Simulation summary

At the r²SCAN level, Cs2Li2HfTe4 in C2/m shows a net magnetic moment of 0.00 μB/formula unit. At the r2SCAN+D4 level, C₆H₄NBr₂Cl in Pnma, orthorhombic shows a net magnetic moment of 0.00 μB/formula unit. At the HSE level, germanium(IV) oxide (GeO₂) in I4̄3m, cubic shows a net magnetic moment of 0.00 μB/formula unit. At the r²SCAN level, palladium boride (PdB) in Fm3̄m, cubic shows a net magnetic moment of 0.00 μB/formula unit. According to r2SCAN+D4, TaMoSe₃Cl in P3m1, trigonal has a net magnetic moment of 0.00 μB/formula unit. At the GGA-PBEsol level, Pd₅Pt₂ intermetallic in C2/m, monoclinic shows a net magnetic moment of 0.00 μB/formula unit. At the r2SCAN+rVV10 level, RbTl₃(TeO₃)₂ in C2, monoclinic shows a net magnetic moment of 0.00 μB/formula unit. According to LDA, Hf₂VS₃Se₃ in Cm, monoclinic (remark: another spin order may be lower) has a net magnetic moment of 1.08 μB/formula unit. At the WC level, Ruddlesden-Popper Sr₃Fe₂O₆ (remark: not the ground state) shows a net magnetic moment of 8.83 μB/formula unit. At the r²SCAN level, parkerite-type Rh₃Bi₂S₂ shows a net magnetic moment of 0.00 μB/formula unit. At the r2SCAN+rVV10 level, cesium bismuth cadmium chloride (CsBiCdCl₆) in P312, trigonal shows a net magnetic moment of 0.00 μB/formula unit. According to r²SCAN, magnesium nickel oxide (Mg₄NiO₅) in I4/m, tetragonal has a net magnetic moment of 0.00 μB/formula unit. According to HSE, Na₂GeN₂ in I4̄2d, tetragonal has a net magnetic moment of 0.00 μB/formula unit. According to r2SCAN+U, copper iron oxide (Cu₂FeO₄) in Imma, orthorhombic has a net magnetic moment of 0.00 μB/formula unit. At the GGA-PBEsol level, Ti₃MoCo₄ intermetallic in R3̄m, rhombohedral (remark: another spin order may be lower) shows a net magnetic moment of 4.72 μB/formula unit. According to r²SCAN, barium indium germanide (Ba₂InGe) in Amm2, orthorhombic has a net magnetic moment of 0.54 μB/formula unit.